DFT results

| Crystal | Space group | Functional | Remark | Result |
|---|---|---|---|---|
| BaCaSn2O6 | P4/mmm, tetragonal | DFT-PBEsol | - | cell volume V 134.6 Å³; number of formula units Z 1 |
| SiH4 | C2/c | PBEsol+D3 | doubtful: it relaxed to a cell whose proportions differ from the given one's by over 8% | volume of the conventional unit cell (Z = 4) 221.8 Å³; volume per atom 11.09 Å³ |